Computed values

r²SCAN predicts that Hf6NS (R-3, rhombohedral) has a unit cell volume (hexagonal axes, Z = 3) of 457.0 Å³.
r²SCAN gives ordered Ta0.5Nb0.5Re (C2/m, monoclinic) a cell volume V (8 atoms) of 129.2 Å³.
GFN1-xTB (tight binding) gives InGa3P2As2 (Cm, monoclinic) a unit cell volume of 377.5 Å³ and a number of formula units Z of 2.
PBE+D3 predicts that Bi2Te3 (R-3m, rhombohedral) has a unit cell volume (hexagonal axes, 15 atoms) of 522.9 Å³.
GGA-PBEsol predicts that In2GaAs2Sb (P1, triclinic) has a conventional cell volume of 169.2 Å³ and a number of atoms in the cell of 6.
OFR2 gives TaV3Ge2C2 (P3m1) a conventional cell volume of 98.38 Å³ and a number of atoms in the cell of 8.
HSE06 gives Mn2TaMoO6 (R3, rhombohedral) a conventional cell volume (hexagonal axes) of 345.9 Å³ and a number of atoms in the cell of 30.
r²SCAN predicts that Y2Co7 (R-3m) has a cell volume (hexagonal axes) of 776.5 Å³ and a number of formula units Z of 6.